First-principles data

With rev-vdW-DF2, we obtain for trigonal Sn3S2Se4 (P3m1) a unit cell volume of 226.5 Å³, a number of formula units Z of 1 and a volume per atom of 25.16 Å³.

With DFT (PBEsol), we obtain for rhombohedral copper gallium sulfide (R-3m) a unit cell volume (hexagonal axes, 12 atoms) of 182.5 Å³.

With PET-MAD-S 1.6 (machine-learned potential), we obtain for Ga2AlN2P (Imm2) a unit cell volume (12 atoms) of 164.1 Å³.

With r2SCAN meta-GGA, we obtain for monoclinic ScInAl2N4 (P2/m) a unit cell volume of 81.09 Å³, a number of formula units Z of 1 and a volume per atom of 10.14 Å³.

With r2SCAN meta-GGA, we obtain for HfZr2TaC2N2 (Cmmm) a unit cell volume of 190.6 Å³ and a number of formula units Z of 2.

Calculations on monoclinic AgInNI (C2) with PET-MAD-S 1.6 (machine-learned potential) yield a unit cell volume of 387.3 Å³ and a number of atoms in the cell of 16.

With DFT (PBE), we obtain for rhombohedral BeB (R-3m) a unit cell volume (hexagonal axes) of 84.36 Å³ and a number of formula units Z of 6.

Calculations on ullmannite-type IrSbSe with DFT (PBE) yield a unit cell volume (Z = 4) of 245.9 Å³.

Calculations on orthorhombic molybdenum dioxide (Pnma) with r2SCAN meta-GGA yield a unit cell volume (Z = 20) of 651.0 Å³ and a volume per atom of 10.85 Å³.

With r²SCAN+rVV10, we obtain for monoclinic Pb2HfF8 (C2/m) a unit cell volume (22 atoms) of 365.0 Å³.

Calculations on Ag2InSbO6 (P-1) with r²SCAN+rVV10 yield a unit cell volume (80 atoms) of 1037 Å³ and a volume per atom of 12.96 Å³.

Calculations on orthorhombic Mg3RhPd (Cmcm) with r2SCAN meta-GGA yield a unit cell volume of 328.2 Å³ and a number of formula units Z of 4.